Calculated properties

PBEsol run on RuCoAl (space group Cmcm) finished: formation energy per atom = -0.17 eV atom⁻¹
r2SCAN run on ScCuGa (space group Pnma) finished: formation energy per atom = -0.56 eV atom⁻¹
r2SCAN run on LiBa4AlMo2O12 (space group Fd-3m) finished: formation energy per atom = -2.85 eV atom⁻¹
HSE06 run on RbKNaSb (space group F-43m) finished: formation energy per atom = -0.45 eV atom⁻¹
r2SCAN run on Sn2OF5 (space group C2) finished: formation energy per atom = -2.33 eV atom⁻¹
r2SCAN run on HfTi2PtS8 (space group C2/m) finished: formation energy per atom = -1.26 eV atom⁻¹
r2SCAN run on Ag3ScSb3Se8 (space group R-3m) finished: formation energy per atom = -0.50 eV atom⁻¹
LDA run on MgZnGa (space group I4mm) finished: formation energy per atom = -0.03 eV atom⁻¹